Computed values

Q: What does r2SCAN+rVV10 give for amorphous Zn-Si-O (cation ratio Zn:Si = 70:30) (remark: a learned potential made the glass)?
A: The density is 4.35 g/cm^3.